[r2SCAN] Dy4CoCd (F-43m): volume of the unit cell = 2368 Å³, number of atoms in the cell = 96, volume per atom = 24.67 Å³